First-principles data

Crystal & Space group & Case & Theory & Result \\
\hline
Ba2Al3O6F & P-1 & - & r2SCAN & stiffness matrix element C11 121 GPa; stiffness matrix element C12 51.7 GPa; stiffness matrix element C13 54.9 GPa; stiffness matrix element C22 141 GPa; stiffness matrix element C23 53.3 GPa; stiffness matrix element C33 166 GPa \\
C15H15F2N3O4S & P-1 & - & r2SCAN+rVV10 & electron effective mass m_n* (density of states) 12 m₀; CB effective density of states at 300 K 1.1e+21 per cm³; energy separation between the two lowest conduction bands 0.00 eV; valence-band hole effective mass 9.9 m₀; m_h* (DOS) 7.5 m₀; effective density of states in the valence band at 300 K 5.2e+20 per cm³ \\
Sc3InS6 & R3 & Zr on Sc's site, site 3a at 0 0 0.2, in the growth that favours it most & r2SCAN with HSE06 band edges & energy of defect formation with the Fermi level at the gap centre -0.35 eV \\
IrPt4 intermetallic & I4/m & - & PBEsol & heat of formation 0.05 eV per atom \\